Crystal, Space group, Theory, Result
Fe2InI8, Cm, r2SCAN+U+rVV10, magnetization M 0.00 Bohr magnetons per atom
K₂SmTmTe₄, P2/m, r2SCAN+rVV10, mean atomic volume 35.0 Å3/atom